CsTiO2 (cesium titanium oxide) (space group I-42d, no. 122); r2SCAN+U; unit-cell volume (Z = 4): 306.1 Å³